Calculated properties

[r²SCAN] FeNi3As2 (P-1): unit cell volume = 150.5 Å³, number of atoms in the cell = 12
[r²SCAN+SOC] Mo3Pb (Pm-3n): conventional cell volume = 136.4 Å³, number of atoms in the cell = 8
[HSE06] SrTiN2 (P4/nmm): cell volume (8 atoms) = 115.0 Å³, volume per atom = 14.37 Å³
[GGA-PBEsol] stannite Ag2CdSnS4: volume of the conventional unit cell = 380.3 Å³, number of formula units Z = 2, volume per atom = 23.77 Å³
[LDA] Rb2SnH5F (I4mm): cell volume = 279.1 Å³, number of formula units Z = 2
[r²SCAN+rVV10] SrPbNdCoTi2O9 (P3c1): unit cell volume = 341.7 Å³, number of atoms in the cell = 30
[r²SCAN] Er3InO (Pm-3m): unit-cell volume (5 atoms) = 107.3 Å³
[r²SCAN0+SOC] BaSr3Sb2O (I4mm): conventional cell volume (Z = 2) = 445.6 Å³
[r²SCAN] RbMnN2 (Fd-3m): unit cell volume (Z = 8) = 503.4 Å³
[HSE06] NbW2MoSi8 (Cmmm): volume of the unit cell (24 atoms) = 326.1 Å³
[HSEsol] LuCr2AlO6 (R3): cell volume (hexagonal axes) = 299.4 Å³, number of formula units Z = 3, volume per atom = 9.981 Å³
[r²SCAN] Mn2RuGe (P4/mmm): volume of the conventional unit cell = 55.08 Å³, number of atoms in the cell = 4
[r²SCAN] MnCu3Te2Se2 (Cmm2): conventional cell volume (Z = 2) = 372.0 Å³
[GGA-PBEsol] Cd3Y3PtCu2 (P-62m): unit cell volume (Z = 1) = 184.7 Å³, volume per atom = 20.53 Å³
[MACE-MPA-0 (machine-learned potential)] Pt5TlAs (P4/mmm): cell volume V = 119.5 Å³, number of atoms in the cell = 7
[GGA-PBE] MgCuAs (P4/nmm): volume of the conventional unit cell = 101.5 Å³, number of formula units Z = 2, volume per atom = 16.91 Å³
[HSE06] Sc2TlInSe4 (P2/m): unit cell volume = 207.6 Å³, number of atoms in the cell = 8
[PET-OMat-S (machine-learned potential)] KLiMnS2 (I-4m2) (remark: not the ground state): volume of the conventional unit cell (Z = 2) = 220.3 Å³
[GGA-PBEsol] Mg3Hf2ZrO9 (Cmmm): unit cell volume = 407.1 Å³, number of atoms in the cell = 30
[LDA] In3As2Sb (P3m1): volume of the conventional unit cell (6 atoms) = 177.8 Å³, volume per atom = 29.63 Å³
[PBEsol+D3(BJ)] SnBiTe3 (R-3): conventional cell volume (hexagonal axes) = 956.9 Å³, number of formula units Z = 6, volume per atom = 31.90 Å³
[LDA] ordered GaSe0.75S0.25 (P3m1): unit cell volume = 184.0 Å³, number of atoms in the cell = 8
[PET-MAD-S 1.6+D3(BJ) (machine-learned potential)] orthorhombic perovskite YInO3: unit cell volume = 256.1 Å³, number of formula units Z = 4, volume per atom = 12.80 Å³
[PET-MAD-S 1.6 (machine-learned potential)] Hf2NbN3 (Immm): volume of the unit cell = 136.6 Å³, number of atoms in the cell = 12, volume per atom = 11.39 Å³